Computed values

B-Ta$_{2}$O$_{5}$ in C2/c, #15, As incorporated on the Ta sublattice, in the growth that favours it most / r2SCAN with HSE06 band edges / formation energy with Fermi level in mid gap 1.69 eV
HfS$_{2}$ in P6$_{3}$/mmc, #194, vacancy on the Hf sublattice, in the growth that favours it most / r2SCAN+rVV10 with HSE06 band edges / formation energy with Fermi level in mid gap 3.23 eV
PtGeSe in Pca2$_{1}$, #29, vacancy on the Se sublattice, in the growth that favours it most / r2SCAN with HSE06 band edges / formation energy with Fermi level in mid gap 1.82 eV
ScWN$_{3}$ in P2$_{1}$/m, #11, vacancy on the N sublattice, site 2e at 0.78 0.25 0.76, in equilibrium with the phases into which the crystal would decompose / r2SCAN with HSE06 band edges (remark: further charges may be stable) / formation energy with Fermi level in mid gap 1.38 eV
BaSrCu$_{2}$Se$_{2}$F$_{2}$ in P4mm, #99, vacancy on the Cu sublattice, in the growth that favours it most / r2SCAN with HSE06 band edges / formation energy with Fermi level in mid gap -0.59 eV
Ba2BN2F in Pnma, F vacancy, in the growth that favours it most / r2SCAN with HSE06 band edges / formation energy with Fermi level in mid gap -0.09 eV
Ag$_{2}$GaAlS$_{4}$ in I$\bar{4}$, #82, Al antisite on the Ga site, in the growth that favours it most / r2SCAN with HSE06 band edges / formation energy with Fermi level in mid gap -0.03 eV
Sr$_{4}$Cu$_{2}$O$_{7}$ in P2$_{1}$/c, #14, Cu interstitial, in equilibrium with the phases into which the crystal would decompose / r2SCAN with HSE06 band edges (remark: further charges may be stable) / formation energy with Fermi level in mid gap 2.03 eV
La$_{4}$SiO$_{8}$ in Pnma, #62, F incorporated on the O sublattice, site 8d at 0.0 0.51 0.26, in the growth that favours it most / r2SCAN with HSE06 band edges / formation energy with Fermi level in mid gap -0.75 eV
Mg$_{2}$InSbN$_{4}$ in Pmn2$_{1}$, #31, Sn incorporated on the In sublattice, in equilibrium with the phases into which the crystal would decompose / r2SCAN with HSE06 band edges / formation energy with Fermi level in mid gap -0.46 eV
Sr$_{2}$MgBiSb in Cmc2$_{1}$, #36, Fe incorporated on the Mg sublattice, in the growth that favours it most / r2SCAN+rVV10 with HSE06 band edges / formation energy with Fermi level in mid gap 1.28 eV
MgCd$_{4}$S$_{5}$ in R3m, #160, Li incorporated on the Cd sublattice, site 3a at 0 0 0.8, in the growth that favours it most / r2SCAN+rVV10 with HSE06 band edges / formation energy with Fermi level in mid gap 0.34 eV
Ba$_{2}$MgGe$_{2}$O$_{7}$ in P$\bar{4}$2$_{1}$m, #113, N incorporated on the O sublattice, site 2c at 0 0.5 0.84, in the growth that favours it most / r2SCAN with HSE06 band edges / formation energy with Fermi level in mid gap 2.59 eV
KCa$_{4}$(BO$_{3}$)$_{3}$ in Ama2, #40, La incorporated on the Ca sublattice, site 4a at 0 0 0.47, in the growth that favours it most / r2SCAN with HSE06 band edges (remark: further charges may be stable) / formation energy with Fermi level in mid gap -0.71 eV
sinoite (Si$_{2}$ON$_{2}$), Ni incorporated on the Si sublattice, in the growth that favours it most / r2SCAN with HSE06 band edges (remark: further charges may be stable) / formation energy with Fermi level in mid gap 3.90 eV
SrAg$_{2}$SiS$_{4}$ in I222, #23, vacancy on the Ag sublattice, in the growth that favours it most / r2SCAN with HSE06 band edges (remark: Its formation energy is below zero at every Fermi level, so either the crystal takes up this defect in bulk, or a competing phase that would limit it isn't listed) / formation energy with Fermi level in mid gap -0.92 eV
scheelite-type LuVO$_{4}$ in I4$_{1}$/a, #88, vacancy on the Lu sublattice, in the growth that favours it most / r2SCAN with HSE06 band edges (remark: further charges may be stable) / formation energy with Fermi level in mid gap 3.53 eV
NaTa$_{3}$O$_{8}$ in Ibam, #72, Ti incorporated on the Ta sublattice, site 8j at 0.24 0.26 0, in the growth that favours it most / r2SCAN with HSE06 band edges / formation energy with Fermi level in mid gap 0.77 eV
Pb4ZrTi3O12 in I4mm, Pb vacancy, in the growth that favours it most / r2SCAN with HSE06 band edges (remark: further charges may be stable) / formation energy with Fermi level in mid gap 0.39 eV
PtTeSe$_{4}$ in C2/m, #12, F incorporated on the Se sublattice, site 4i at 0.13 0 0.35, in the growth that favours it most / r2SCAN+rVV10 with HSE06 band edges / formation energy with Fermi level in mid gap 0.94 eV
Mg$_{3}$Se$_{2}$S in Cc, #9, vacancy on the Mg sublattice, site 4a at 0.02 0.42 0.01, in the growth that favours it most / r2SCAN+rVV10 with HSE06 band edges (remark: further charges may be stable) / formation energy with Fermi level in mid gap 1.86 eV
half-Heusler VRuSb, As incorporated on the Sb sublattice, in the growth that favours it most / r2SCAN with HSE06 band edges / formation energy with Fermi level in mid gap 0.33 eV
Mg$_{3}$As$_{2}$ in Ia$\bar{3}$, #206, Mg interstitial, in the growth that favours it most / r2SCAN with HSE06 band edges (remark: further charges may be stable) / formation energy with Fermi level in mid gap -0.37 eV
TaRuAs in F$\bar{4}$3m, #216, vacancy on the As sublattice, in the growth that favours it most / r2SCAN with HSE06 band edges / formation energy with Fermi level in mid gap 4.41 eV